Computed values

La2Pd4InP3 (P-4m2)
functional: r²SCAN
volume of the unit cell (Z = 1): 190.0 Å³
volume per atom: 19.00 Å³

Ga8PAs5Sb2 (R3m)
functional: r²SCAN
volume of the unit cell (hexagonal axes, 48 atoms): 1148 Å³

Ta₂TiLiN₄ (P3̄m1)
functional: r²SCAN
volume of the unit cell (8 atoms): 81.04 Å³

Am₂NpN₄ (Pbam)
functional: r²SCAN
volume of the unit cell: 206.6 Å³
number of formula units Z: 2
volume per atom: 14.76 Å³

Pt₃Al₃NbTi (Pmm2)
functional: PET-OMAD-S (machine-learned potential)
volume of the unit cell: 244.6 Å³
number of formula units Z: 2

In2Se5 (C2/m)
functional: HSE06+D3
volume of the unit cell: 357.0 Å³
number of atoms in the cell: 14
volume per atom: 25.50 Å³

RuBa₂H₆ (Fm3̄m)
functional: r²SCAN+rVV10
volume of the unit cell: 509.0 Å³
number of atoms in the cell: 36

CoBaF₄ (Cmc2₁)
functional: GGA-PBE
volume of the unit cell: 373.0 Å³
number of formula units Z: 4

Sc₄SbBi₃ (P2/c)
functional: GGA-PBEsol
volume of the unit cell: 412.0 Å³
number of atoms in the cell: 16

Pt₄RhFe (Amm2)
functional: r²SCAN
volume of the unit cell (Z = 2): 177.3 Å³

Pb2CdSnTe4 (R3m)
functional: MACE-MPA-0 (machine-learned potential)
volume of the unit cell (hexagonal axes): 792.0 Å³
number of atoms in the cell: 24

ordered In₀.₅Ga₀.₅Se (P4/mmm)
functional: PET-OMAD-S (machine-learned potential)
volume of the unit cell (4 atoms): 89.88 Å³

In5Sn3 (Pmma)
functional: r²SCAN
volume of the unit cell: 493.3 Å³
number of formula units Z: 2

NbNaB₄ (P6/mmm)
functional: r²SCAN
volume of the unit cell: 61.86 Å³
number of atoms in the cell: 6

YAuInGa4 (P4/mmm)
functional: r²SCAN
volume of the unit cell (Z = 1): 141.3 Å³

Sr₃Li₄Ge₂N₆ (C2/m)
functional: r²SCAN
volume of the unit cell: 387.0 Å³
number of formula units Z: 2

AlSc₄Mg₃ (P4/mmm)
functional: rVV10
volume of the unit cell (8 atoms): 174.9 Å³

Sn₂Cu₅In (Amm2)
functional: r²SCAN
volume of the unit cell: 258.5 Å³
number of formula units Z: 2
volume per atom: 16.16 Å³

AuZnRbTe₂ (Cmme)
functional: GGA-PBEsol
volume of the unit cell (20 atoms): 644.2 Å³

AgNa₂RbSO (Pmn2₁)
functional: GGA-PBEsol
volume of the unit cell: 286.2 Å³
number of atoms in the cell: 12

Zn₄Cu₅Ni (P4/mmm)
functional: r²SCAN
volume of the unit cell: 121.0 Å³
number of formula units Z: 1

AlGa₂Sb₃ (P3m1)
functional: GGA-PBEsol
volume of the unit cell (Z = 1): 173.0 Å³

Fe₂ZnGeN₄ (I4̄2m)
functional: r²SCAN
volume of the unit cell (Z = 2): 180.8 Å³

Ti6W5Co (Immm)
functional: r²SCAN
volume of the unit cell (Z = 2): 371.4 Å³